First-principles data

Crystal; Symmetry; System; Theory; Remark; Result
Pb3GeO5; P21; Sb on Ge's site; r2SCAN with HSE06 band edges; -; "ε(-/+) − Ev 2.09 eV; Ec − ε(-/+) 1.22 eV"
DyPSSe3; P-1; Br replacing Se, on the 2i (0.43, 0.26, 0.38) site; DFT-HSE06; 4f levels left out; "ε(0/+) − Ev 1.30 eV; Ec − ε(0/+) 0.83 eV; ε(-/0) − Ev 1.35 eV; Ec − ε(-/0) 0.77 eV"
2H-S2W; -; O replacing S paired with the H interstitial; DFT-r2SCAN; -; ε(0/+) − Ev 0.95 eV
K2ZrSi3O9; P63/m; Al on Zr's site; r2SCAN with HSE06 band edges; further charges may be stable; "ε(-/0) − Ev 2.16 eV; Ec − ε(-/0) 4.52 eV"
CaO6V2; C2/m; H interstitial; DFT-HSE06; -; "ε(0/+) − Ev 2.62 eV; Ec − ε(0/+) 1.88 eV"
ceria (CeO2); -; Y replacing Ce; DD-RSH-CAM; further charges may be stable; "ε(+/2+) − Ev 1.51 eV; Ec − ε(+/2+) 3.44 eV; ε(-/+) − Ev 1.63 eV; Ec − ε(-/+) 3.32 eV"
CuNb13O33; C2/m; Nb on Cu's site; DFT-HSE06; By its imaginary polar vibration the perfect crystal would distort at 0 K, and these numbers are for the undistorted form; "ε(3+/4+) − Ev 0.73 eV; Ec − ε(3+/4+) 1.24 eV; ε(2+/3+) − Ev 1.55 eV; Ec − ε(2+/3+) 0.43 eV"
post-perovskite MgGeO3; Cmcm; O vacancy, site 8f at 0 0.37 0.56; DFT-HSE06; further charges may be stable; "ε(0/2+) − Ev 3.02 eV; Ec − ε(0/2+) 1.71 eV; ε(2-/0) − Ev 4.46 eV; Ec − ε(2-/0) 0.27 eV"